Simulation summary

Crystal	Space group	Method	Result
intermetallic BaPdLiIn	R3m, rhombohedral	HSE	cell volume (hexagonal axes, 12 atoms) 336.2 Å³; volume per atom 28.02 Å³
PO2Cl3	Pc, monoclinic	r2SCAN+D4	cell volume 288.7 Å³; number of atoms in the cell 12